We ran MACE-MPA-0 (machine-learned potential) on gallium sesquisulfide (Ga₂S₃) [Imm2] and found that its unit-cell volume is 229.8 Å³ and its number of formula units Z is 2.
We ran DFT (r2SCAN) on Ni₃Ga₂GeSi₃ [Cmce] and found that its unit-cell volume (72 atoms) is 970.6 Å³.
When Cu2GaBS4 [I-4] is calculated with rev-vdW-DF2, the unit-cell volume is 262.3 Å³ and the number of atoms in the cell is 16.
When SrAlSiN₃ [P2₁] is calculated with DFT (r2SCAN), the unit-cell volume (Z = 2) is 146.6 Å³.